Calculated properties

r²SCAN predicts that Ga₃NbO₁₄Ra₃Si₂ (P321) has a magnetization M of 0.0 μ_B/atom. r²SCAN+rVV10 predicts that AgS₂Sb (R3̄m) has a magnetization M of 0.0 μ_B/atom. r²SCAN+rVV10 predicts that Al₂CdTe₄ (I4̄2m) has a magnetization M of 0.0 μ_B/atom. GGA-PBE gives F₆MgSn₂ (Fdd2) a magnetization M of 0.0 μ_B/atom. r²SCAN gives Cs₂F₆Ge (P3̄m1) a magnetization M of 0.0 μ_B/atom. GGA-PBE gives GdPd₆Pt (Fm3̄m) a magnetization M of 0.9 μ_B/atom. r²SCAN predicts that Ba₂F₄I₂O₂U (I4/mmm) has a magnetization M of 0.0 μ_B/atom. r²SCAN gives YbOs4Sb12 (Im-3) a magnetization M of 0.0 μ_B/atom. r²SCAN gives AcHPd₃ (Pm3̄m) a magnetization M of 0.0 μ_B/atom. HSE06 predicts that ordered KMg₀.₅Zn₀.₅P (Pmmn) has a magnetization M of 0.0 μ_B/atom. r²SCAN gives B₄SmV (Pbam) (remark: 4f moments left out) a magnetization M of 0.0 μ_B/atom. r²SCAN+rVV10 predicts that Cl₂Lu₂Rh (P3̄m1) has a magnetization M of 0.1 μ_B/atom. r²SCAN predicts that Co₆Ni₁₆Y₆Zn (Fm3̄m) has a magnetization M of 0.5 μ_B/atom. GGA-PBE gives scheelite-type SrMoO4 (I41/a) a magnetization M of 0.0 μ_B/atom. r²SCAN predicts that Ge₂Na₂O₅ (P2₁/c) has a magnetization M of 0.0 μ_B/atom. r²SCAN predicts that GeLaRu (P4/nmm) has a magnetization M of 0.0 μ_B/atom. r²SCAN gives BiCdO2Cl (P21/m) a magnetization M of 0.0 μ_B/atom. HSEsol predicts that I₄SrZn (I4₁/a) has a magnetization M of 0.0 μ_B/atom. r²SCAN gives PtU (Cmcm) a magnetization M of 0.0 μ_B/atom. In experiments on it, the saturation moment per atom is 0.1 μB (CrB type, approximate, magnetization). r²SCAN predicts that Pb2TeO5 (C2/c) has a magnetization M of 0.0 μ_B/atom. r²SCAN+rVV10 predicts that KP₂Rh₂ (I4/mmm) has a magnetization M of 0.0 μ_B/atom. GGA-PBEsol predicts that CRe₂ (P6₃/mmc) has a magnetization M of 0.0 μ_B/atom. LDA predicts that Al₈CuPt₃ (I4/mmm) has a magnetization M of 0.0 μ_B/atom. r²SCAN gives ClEu₂P (R3̄m) a magnetization M of 3.5 μ_B/atom. r²SCAN predicts that Co₈Cu₃Ni₃ (P6̄m2) (remark: the magnetic order is undecided) has a magnetization M of 0.0 μ_B/atom. r²SCAN gives TiZn₂ (Fd3̄m) a magnetization M of 0.4 μ_B/atom. r²SCAN gives F₆HfPb (Cmme) a magnetization M of 0.0 μ_B/atom. r²SCAN+rVV10 predicts that K2LiBP2 (P21/c) has a magnetization M of 0.0 μ_B/atom. r²SCAN gives AlLiNiSi (F4̄3m) a magnetization M of 0.0 μ_B/atom. r²SCAN gives AuGeSc (P6̄m2) a magnetization M of 0.0 μ_B/atom. r²SCAN gives MgAl2 (P-62m) a magnetization M of 0.0 μ_B/atom. r²SCAN+rVV10 predicts that F₅SrTl (C2/c) has a magnetization M of 0.0 μ_B/atom.